Calculated properties

GFN1-xTB (tight binding) run on ordered Al0.5Ga0.5P (space group P-4m2, no. 115) finished: alloy formation enthalpy from the F-43m parent compounds AlP and GaP = -46.38 meV atom⁻¹